Formula & Theory & Remark & ΔV/V on formation from the elements [%] & Enthalpy of formation [eV/atom] & Energy relative to competing phases [eV/atom] \\
\hline
Pb-doped Cu5Sn4 (Pb on 6/12 Sn sites) & DFT (r2SCAN) & it fails the test of stability & -5.11 & 0.0507 & 0.0737 \\